{"compound": "Cu2O", "space_group": "Pn-3m", "method": "SevenNet-l3i5 (machine-learned potential)", "volume of the conventional unit cell [Å³]": 78.39, "number of formula units Z": 2}